DFT results

r2SCAN gives ZrTa3 (Cmmm) a zirconium electric field gradient (V_zz) of -13.2 ×10²¹ V/m², a η of the EFG at Zr of 0.42, an absolute value of eQV_zz/h at the zirconium nucleus of 56.0 MHz and a position of the highest-frequency peak in the zirconium NQR spectrum of 16.3 MHz.
HSE06 predicts that La2AsBi (P4/mmm) has a formation energy from the elements of -1.50 eV per atom.
r2SCAN gives Ba2ZnSe2F2 (P-4m2) a ⟨q_Bader⟩(Ba) of 1.59 e, a ⟨q_Bader⟩(Zn) of 0.76 e, a ⟨q_Bader⟩(Se) of -1.12 e and a ⟨q_Bader⟩(F) of -0.85 e.
r²SCAN+rVV10 gives Y3BiTe (Pnma) an average QTAIM atomic volume of Y of 21.0 Å3, an average QTAIM atomic volume of Bi of 43.0 Å3 and an average QTAIM atomic volume of Te of 42.0 Å3.